Simulation summary

Crystal & Space group & Theory & Result \\
\hline
Co$_2$Ni$_3$Pt$_2$ & #8 & DFT (PBEsol) & unit cell volume 166.2 Å³; number of formula units Z 2 \\
S$_4$Se$_6$Sn$_3$Ti$_2$ & #156 & BEEF-vdW & unit cell volume 391.1 Å³; number of atoms in the cell 15 \\